ZnCdS₂ in P4̄m2 / PBE / unit cell volume: 91.46 Å³ / number of formula units Z: 1